DFT results

Formula, Symmetry, Method, Result
C15H16N2O6, P21, r²SCAN + SOC, SOC-induced valence-band spin splitting 0.00 meV; conduction band spin-splitting energy 0.00 meV
LuY15O24, "C2, no. 5", r²SCAN + SOC, SOC-induced valence-band spin splitting 35 meV; conduction band spin-splitting energy 0.00 meV
Rb2HfMoN4, I-4, r²SCAN + SOC, SOC-induced valence-band spin splitting 0.00 meV; conduction band spin-splitting energy 0.00 meV
Cs2ThBrCl5, I4mm, r²SCAN + SOC, SOC-induced valence-band spin splitting 0.00 meV; conduction band spin-splitting energy 1 meV
Mg(BH4)2, P42nm, r²SCAN + SOC, SOC-induced valence-band spin splitting 0.00 meV; conduction band spin-splitting energy 0.00 meV
C19H15N3, "P-1, no. 2", r²SCAN + SOC, SOC-induced valence-band spin splitting 0.00 meV; valence-band spin-splitting constant 0.00 eV Å; conduction band spin-splitting energy 0.00 meV; linear spin-splitting coefficient of the conduction band 0.00 eV Å
AgTaO(SeO3)2, "Cmcm, no. 63", r²SCAN + SOC, SOC-induced valence-band spin splitting 0.00 meV; valence-band spin-splitting constant 0.00 eV Å; conduction band spin-splitting energy 0.00 meV; linear spin-splitting coefficient of the conduction band 0.00 eV Å
SrPb2P2, R-3m, r²SCAN + SOC, SOC-induced valence-band spin splitting 0.00 meV; valence-band spin-splitting constant 0.00 eV Å; conduction band spin-splitting energy 0.00 meV; linear spin-splitting coefficient of the conduction band 0.00 eV Å